Simulation summary

Q: What does r2SCAN meta-GGA give for Sr₂YCu₄O₈ (space group Cmmm)?
A: The electrons per atom (filled shells, Y 4d) is 1.2, the band centre from the Fermi level (filled shells, Y 4d) is -4.00 eV, the electrons per atom (filled shells, Cu 3d) is 9.2, the band centre from the Fermi level (filled shells, Cu 3d) is -2.97 eV, the electrons per atom (filled shells, O 2p) is 5.1 and the band centre from the Fermi level (filled shells, O 2p) is -3.48 eV.

Task: estimate the r2SCAN meta-GGA result for K₃Tl₃ZrO₈ (space group R-3m).
Answer: electrons per atom (filled shells, K 3p) 5.9, band centre from the valence band top (filled shells, K 3p) -12.21 eV, electrons per atom (filled shells, Tl 6s) 0.8, band centre from the valence band top (filled shells, Tl 6s) -5.08 eV, electrons per atom (filled shells, Tl 6p) 0.7 and band centre from the valence band top (filled shells, Tl 6p) -2.63 eV